r²SCAN run on RuYSr2O6 (space group #14), evaluated at temperature T = 300 K finished: cubic forces at classical thermal displacements percent of harmonic = 15, four phonon percent of heat carrying phonons scattering = 10, tunnelling percent of conductivity = 13
r2SCAN+rVV10 run on BaSe3(001) surface (space group #113), terminated by 2 Se, with Se beneath finished: outer atoms move out from slab middle (Se) = -0.10 Å
r²SCAN run on YbBO3 (space group R-3c) finished: field gradient Vzz (B) = 2.73 ×10²¹ V/m², field gradient's asymmetry (B) = 0.00, quadrupole coupling size (B) = 2.67 MHz, highest NQR line (B) = 1.34 MHz, field gradient Vzz (O) = -5.74 ×10²¹ V/m², field gradient's asymmetry (O) = 0.86
WC run on Cu7Co (space group #123) finished: density of states within about 0.4 eV of the Fermi level = 0.682 states/eV per atom, spin polarisation near the Fermi level = -54.67 %, largest spin moment on one atom = 1.149 μB
r²SCAN run on YPd2O4 (space group I41/a) finished: electrons per atom (filled shells, Y 4d) = 1.1, band centre from the Fermi level (filled shells, Y 4d) = -3.67 eV, electrons per atom (filled shells, Pd 4d) = 8.4, band centre from the Fermi level (filled shells, Pd 4d) = -2.82 eV, electrons per atom (filled shells, O 2p) = 4.9, band centre from the Fermi level (filled shells, O 2p) = -3.32 eV
HSE run on InCdRbI6 (space group #149) finished: calculated band gap = 2.72 eV
r2SCAN+U run on NpCrCaO6 (space group #163) finished: Curie temperature = 17 K, mean field temperature = 25 K, Curie Weiss temperature = 25 K, magnon bandwidth = 6.2 meV, spin wave stiffness = 15 meV Å², exchange stiffness = 0.15 pJ/m
r²SCAN run on IrScSrO6 (space group #149) finished: log moment slope with log volume = 0.01, hydrostatic bulk modulus = 84.0 GPa
r²SCAN run on LaSc6Zr2 (space group P-6m2) finished: electrons outside the atoms per formula unit = 0.41
r²SCAN run on Ir2RuTi2GeSi (space group #24) finished: density = 10.77 g/cm³, cohesive energy = 6.38 eV/atom
r2SCAN+rVV10 run on NpSrK2Te4 (space group #10) finished: energy above hull = 43 meV/atom, cohesive energy = 3.78 eV/atom, density = 5.06 g/cm³, formation energy with spin-orbit coupling = -1.444 eV/atom
HSE run on AlGa3P3Sb (space group #38) finished: longitudinal speed of sound in a polycrystal = 5.826 km/s, transverse speed of sound in a polycrystal = 3.400 km/s, elastic Debye temperature = 398.3 K
r2SCAN+rVV10 run on LuOCl (space group R-3m) finished: mean Bader basin volume (Lu) = 12.2 Å³, mean Bader basin volume (O) = 13.3 Å³, mean Bader basin volume (Cl) = 28.8 Å³
r²SCAN run on Sn4ZrO10 (space group #2) finished: bulk modulus = 208 GPa
r²SCAN run on GaZr2Ge3 (space group #38) finished: permittivity at 633 nm (ε1) = 12, permittivity at 633 nm (ε2) = 24
GW (G0W0@r2SCAN) run on BaGeTeO6 (space group #188) finished: calculated band gap = 5.86 eV
r2SCAN+rVV10 run on Bi2AlSe2BrCl4 (space group P-1), (001) surface, ending in half a plane of Cl over Al, 2 Cl, half a plane of Cl and Se, from the bulk band edges finished: surface electron affinity = 6.26 eV
HSE06 + SOC run on half-Heusler IrNbGe (space group #216), conduction electrons finished: Seebeck coefficient at 300 K (doping 1e+18 per cm³) = -428 μV/K, Seebeck coefficient at 300 K (doping 1e+19 per cm³) = -236 μV/K, Seebeck coefficient at 300 K (doping 1e+20 per cm³) = -83 μV/K, Seebeck coefficient at 300 K (doping 1e+21 per cm³) = -27 μV/K
derived from diffusion Monte Carlo on cohesion (with LDA's fixed nodes) and from the RPA on formation and cohesion (on r2SCAN's orbitals) run on LiHC2O2 (space group P21/c) finished: shortfall of the RPA's cohesive energy = 0.34 eV per atom
r2SCAN and HSE06 run on matlockite-type GdOCl finished: electronic permittivity = 3.97, ionic permittivity = 11.5, refractive index = 1.99, birefringence = 0.060, reflectance below the gap = 0.110, electronic polarisability = 6.22 Å³ per formula unit
r²SCAN run on geikielite (TiMgO3) (space group #148) finished: density = 3.91 g/cm³, energy above competing phases = -20 meV/atom, cohesive energy = 6.22 eV/atom [measured: density = 3.896 g/cm³ (geikielite, ilmenite type, 299 K, X-ray diffraction)]
r2SCAN+rVV10 run on Cd2NaCl5 (space group #63) finished: electron mass (along a) = 0.38 m_e, electron mass (along c) = 0.43 m_e, electron mass (along b) = 0.63 m_e
r2SCAN+rVV10 run on ZnInGaSe4 (space group I-4), at 300 K finished: cubic forces at classical thermal displacements percent of harmonic = 19, four phonon percent of heat carrying phonons scattering = 8, tunnelling percent of conductivity = 1
r2SCAN+rVV10 run on R-3m RbLuSe2(10-14) on P-62m SrAs(10-10) finished: work of separation = 0.69 J/m², shortest distance across = 2.82 Å, interface dipole = 0.04 eV